DFT results

Within r²SCAN with spin–orbit coupling, Ba1 Co1 P1 Zn1 (space group P4/nmm) is found to have a m_orb(Co) for M ∥ c of 0.005 μ_B. B1 Cr1 Ni1 (space group C2/m) was studied in r²SCAN with spin–orbit coupling, where its m_orb(Ni) for M ∥ b equals 0.007 μ_B. Within r²SCAN with spin–orbit coupling, Fr1 O4 Pt1 Rb2 (space group Immm) is found to have a m_orb(Pt) for M ∥ b of 0.159 μ_B. Fe3 Rh3 V2 (space group Pmmm) was studied in r²SCAN with spin–orbit coupling, where its orbital moment μL of V for spins parallel to the a axis equals -0.021 μ_B and its m_orb(V) for M ∥ b equals -0.023 μ_B. F5 Mn1 V1 (space group Immm) was studied in r²SCAN with spin–orbit coupling, where its m_orb(V) for M ∥ c equals -0.046 μ_B. Ni2 P2 Zr1 (space group P-3m1) was studied in r²SCAN with spin–orbit coupling, where its m_orb(Ni) for M ∥ c equals 0.009 μ_B. Fe1 Mn1 Sb1 (space group F-43m) was studied in r²SCAN with spin–orbit coupling, where its orbital moment μL of Mn for spins parallel to the a axis equals 0.017 μ_B and its orbital moment μL of Fe for spins parallel to the a axis equals 0.125 μ_B. Within r²SCAN with spin–orbit coupling, V3AsTe3 (space group P63/m) is found to have an orbital moment μL of V for spins parallel to the a axis of -0.002 μ_B. Y2CoGe2 (space group C2/m) was studied in r²SCAN with spin–orbit coupling, where its m_orb(Co) for M ∥ b equals 0.067 μ_B. Within r²SCAN with spin–orbit coupling, PdIn5S8 (space group F-43m) is found to have an orbital moment μL of Pd for spins parallel to the a axis of 0.132 μ_B. Within r²SCAN with spin–orbit coupling, Co2 Ni1 Pd6 (space group C2/m) is found to have a m_orb(Co) for M ∥ b of 0.085 μ_B and a m_orb(Ni) for M ∥ b of 0.069 μ_B. Ir2 V2 Y1 (space group I4/mmm) was studied in r²SCAN with spin–orbit coupling, where its m_orb(V) for M ∥ c equals -0.014 μ_B and its orbital moment μL of V for spins parallel to the a axis equals -0.016 μ_B. Within r²SCAN with spin–orbit coupling, half-Heusler CoMnTe is found to have an orbital moment μL of Co for spins parallel to the a axis of -0.006 μ_B, an orbital moment μL of Mn for spins parallel to the a axis of 0.022 μ_B and an orbital moment μL of Te for spins parallel to the a axis of 0.004 μ_B. FeVSe2 (space group P-4m2) was studied in r²SCAN with spin–orbit coupling, where its m_orb(V) for M ∥ c equals -0.020 μ_B and its orbital moment μL of V for spins parallel to the a axis equals -0.014 μ_B. Within r²SCAN with spin–orbit coupling, Co3 Fe1 N4 (space group I-42m) is found to have a m_orb(Fe) for M ∥ c of 0.000 μ_B and an orbital moment μL of Fe for spins parallel to the a axis of 0.007 μ_B. Within r²SCAN with spin–orbit coupling, Ti1 W1 (space group Fd-3m) is found to have an orbital moment μL of Ti for spins parallel to the a axis of -0.050 μ_B and an orbital moment μL of W for spins parallel to the a axis of -0.013 μ_B. Rh2 Si1 V1 (space group Cmcm) was studied in r²SCAN with spin–orbit coupling, where its m_orb(Rh) for M ∥ c equals 0.003 μ_B, its m_orb(V) for M ∥ c equals -0.009 μ_B, its m_orb(Rh) for M ∥ b equals 0.002 μ_B and its m_orb(V) for M ∥ b equals -0.003 μ_B. Fe1 O3 Sr2 (space group Immm) was studied in r²SCAN with spin–orbit coupling, where its m_orb(Fe) for M ∥ c equals 0.041 μ_B and its m_orb(Fe) for M ∥ b equals 0.040 μ_B. F4 Na1 V1 (space group P2_1/c) was studied in r²SCAN with spin–orbit coupling, where its m_orb(V) for M ∥ b equals -0.041 μ_B. Fe1 Ga2 Pt4 Zn1 (space group P4/mmm) was studied in r²SCAN with spin–orbit coupling, where its m_orb(Pt) for M ∥ c equals 0.018 μ_B and its orbital moment μL of Pt for spins parallel to the a axis equals 0.021 μ_B. Within r²SCAN with spin–orbit coupling, Fe3 Ge1 Hf2 (space group P6_3/mmc) is found to have a m_orb(Fe) for M ∥ c of 0.053 μ_B and an orbital moment μL of Fe for spins parallel to the a axis of 0.069 μ_B. Co2Te3 (space group R-3c) was studied in r²SCAN with spin–orbit coupling, where its m_orb(Co) for M ∥ c equals 0.056 μ_B and its orbital moment μL of Co for spins parallel to the a axis equals 0.069 μ_B. Within r²SCAN with spin–orbit coupling, Co1 Cr1 Ti1 (space group Imma) is found to have a m_orb(Cr) for M ∥ c of -0.013 μ_B and a m_orb(Co) for M ∥ c of 0.038 μ_B. Ir4 Mg3 V1 (space group P4/mmm) was studied in r²SCAN with spin–orbit coupling, where its m_orb(V) for M ∥ c equals 0.050 μ_B and its orbital moment μL of V for spins parallel to the a axis equals 0.041 μ_B. Within r²SCAN with spin–orbit coupling, RbV(SO4)2 (space group R-3) is found to have a m_orb(V) for M ∥ c of -0.028 μ_B and an orbital moment μL of V for spins parallel to the a axis of -0.035 μ_B. Mn1 Ru5 V2 (space group I4/mmm) was studied in r²SCAN with spin–orbit coupling, where its m_orb(V) for M ∥ c equals -0.014 μ_B and its orbital moment μL of V for spins parallel to the a axis equals -0.008 μ_B. Au1 Co2 Hf3 (space group P4/mmm) was studied in r²SCAN with spin–orbit coupling, where its m_orb(Co) for M ∥ c equals 0.073 μ_B and its orbital moment μL of Co for spins parallel to the a axis equals 0.072 μ_B. BaLaMnSnO6 (space group Cm) was studied in r²SCAN with spin–orbit coupling, where its orbital moment of Mn with magnetisation in the [0.79 0 1] direction equals -0.025 μ_B. Fe2 Ni7 Y3 (space group R-3m) was studied in r²SCAN with spin–orbit coupling, where its m_orb(Fe) for M ∥ c equals 0.055 μ_B. MoCrIr2 (space group I4/mmm) was studied in r²SCAN with spin–orbit coupling, where its m_orb(Cr) for M ∥ c equals 0.033 μ_B, its orbital moment μL of Mo for spins parallel to the a axis equals -0.008 μ_B and its orbital moment μL of Cr for spins parallel to the a axis equals 0.038 μ_B. NbMnCoIr (space group Pmmm) was studied in r²SCAN with spin–orbit coupling, where its m_orb(Nb) for M ∥ c equals 0.007 μ_B and its m_orb(Co) for M ∥ c equals 0.054 μ_B. Within r²SCAN with spin–orbit coupling, As2 Ca1 Mn1 Pd1 (space group I-4m2) is found to have a m_orb(Pd) for M ∥ c of 0.011 μ_B and an orbital moment μL of Pd for spins parallel to the a axis of 0.002 μ_B.